DFT results

W; DFT (PBE); conventional cell volume (2 atoms): 32.46 Å³; volume per atom: 16.23 Å³